Computed values

At the r²SCAN level, orthorhombic vanadium digermanide in Fddd, no. 70 shows a saturation magnetisation μ_0M_s of 0.045 T and a spin polarisation at the Fermi level of 1 %.

According to r²SCAN, the (201) surface of Ni2SnP in Pnma (ending in Sn over Ni) has a surface formation energy of 1.2 J/m2.

At the r²SCAN level, rhombohedral Ti$_{5}$CN$_{4}$ in R-3m, no. 166 shows a λ$_{e}$-ph of 0.65, a relative contribution of the three lowest phonon branches to λ of 29 %, a superconducting transition temperature of 8.1 K, an anisotropic superconducting transition temperature of 8.4 K, a superconducting transition temperature from the McMillan formula of 9.0 K and an Allen–Dynes T$_{c}$ of 9.2 K.

At the r2SCAN with spin–orbit coupling level, electron transport in trigonal Sr$_{2}$CaS$_{3}$ (strontium calcium sulfide) in P-3m1, no. 164 shows a 900 K Seebeck coefficient when doped to 1e+18 carriers per cubic centimeter of -642 uV/K, a 900 K Seebeck coefficient when doped to 1e+19 carriers per cubic centimeter of -444 uV/K, a 900 K Seebeck coefficient when doped to 1e+20 carriers per cubic centimeter of -250 uV/K and a 900 K Seebeck coefficient when doped to 1e+21 carriers per cubic centimeter of -89 uV/K.

According to r²SCAN, orthorhombic intermetallic CaLaCu in Cmcm, no. 63 has an EFG tensor eigenvalue V$_{zz}$ for Ca of 1.71 ×10²¹ V/m², an EFG asymmetry (Ca) of 0.71, a magnitude of e²qQ/h at the Ca site of 1.68 MHz, a highest NQR transition frequency for Ca of 0.342 MHz, an EFG tensor eigenvalue V$_{zz}$ for La of -7.92 ×10²¹ V/m² and an EFG asymmetry (La) of 0.10.

According to r²SCAN, the (111) face of orthorhombic SrCo$_{2}$O$_{4}$ (strontium cobalt oxide) in Pnma, no. 62 (spin-paired calculation) has a surface formation energy of 1.6 J/m2.

According to r²SCAN, BaRhSbO6 in P312 has an electron occupation of the 5p subshell per barium atom of 5.9, an occupied Ba 5p band center relative to the valence band maximum of -10.88 eV, an electron occupation of the 4d subshell per rhodium atom of 6.7, an occupied Rh 4d band center relative to the valence band maximum of -4.11 eV, an electron occupation of the 5s subshell per antimony atom of 0.7 and an occupied Sb 5s band center relative to the valence band maximum of -8.02 eV.

At the r²SCAN level, a neutral H interstitial in cubic CsFeF$_{3}$ (relative to the pure elements, supercell of 35 atoms) (remark: doubtful: the cells may differ in a second way, such as a distortion that only some of them made, so their differences needn't come from the stated change) shows an E$_{f}$ of 1.6 eV.